Simulation summary

1. LaYTa2O8 (space group C2): evGW0 from r²SCAN minimum vertical QP gap in eigenvalue-only self-consistent GW with fixed W (evGW0) 6.74 eV
2. Mg2ZnN2 (space group R-3m): evGW0 from r²SCAN minimum vertical QP gap in eigenvalue-only self-consistent GW with fixed W (evGW0) 3.57 eV
3. Ag2MgGeTe4 (space group I-4): evGW0 from r²SCAN minimum vertical QP gap in eigenvalue-only self-consistent GW with fixed W (evGW0) 1.31 eV
4. SiAs4Se8 (space group F-43m): evGW0 from r²SCAN minimum vertical QP gap in eigenvalue-only self-consistent GW with fixed W (evGW0) 1.78 eV